First-principles data

- tetragonal ScMgGa$_{2}$ (P4/mmm): r²SCAN, harmonic, at constant volume r2SCAN harmonic phonon heat capacity at 298 K 94.0 J/(mol K)
- tetragonal MgHfNi$_{2}$ (P4/mmm): r2SCAN E above hull 68 meV/atom, E$_{coh}$ 4.65 eV/atom, total DOS at the Fermi energy 0.61 per eV per atom, unenhanced Sommerfeld coefficient γ 5.72 mJ/(mol K²), mass per unit volume 8.75 g/cm3, formation energy per atom including spin-orbit coupling -0.314 eV/atom
- SnCo3Ge2 (P6/mmm): PBEsol+DMFT coefficient of the T-linear term in the electronic heat capacity 5.898 mJ/(mol K²)
- monoclinic InGa (P2$_{1}$/m): r2SCAN E$_{coh}$ 2.57 eV/atom, total DOS at the Fermi energy 0.35 per eV per atom, unenhanced Sommerfeld coefficient γ 1.66 mJ/(mol K²), mass per unit volume 6.82 g/cm3
- tetragonal BaMn$_{4}$O$_{8}$ (I4/m): r²SCAN+U E above hull 56 meV/atom, total DOS at the Fermi energy 0.17 per eV per atom, unenhanced Sommerfeld coefficient γ 5.2 mJ/(mol K²), mass per unit volume 5.60 g/cm3; vs expt.: BaMn4O8 (hollandite): density = 4.9 g/cm³
- tetragonal La$_{2}$Ir$_{3}$PdAl$_{4}$ (P$\bar{4}$m2): r2SCAN E above hull 9 meV/atom, E$_{coh}$ 5.71 eV/atom, total DOS at the Fermi energy 0.61 per eV per atom, unenhanced Sommerfeld coefficient γ 14.3 mJ/(mol K²), mass per unit volume 9.34 g/cm3, formation energy per atom including spin-orbit coupling -0.930 eV/atom
- cubic K$_{2}$EuIrO$_{6}$ (Fm$\bar{3}$m): r2SCAN E above hull 3 meV/atom, E$_{coh}$ 4.51 eV/atom, total DOS at the Fermi energy 0.46 per eV per atom, unenhanced Sommerfeld coefficient γ 10.8 mJ/(mol K²), mass per unit volume 5.97 g/cm3, formation energy per atom including spin-orbit coupling -1.722 eV/atom
- Pd2Au3In (Fddd): r2SCAN E above hull 44 meV/atom, E$_{coh}$ 3.75 eV/atom, total DOS at the Fermi energy 0.30 per eV per atom, unenhanced Sommerfeld coefficient γ 4.32 mJ/(mol K²), mass per unit volume 14.98 g/cm3, formation energy per atom including spin-orbit coupling -0.278 eV/atom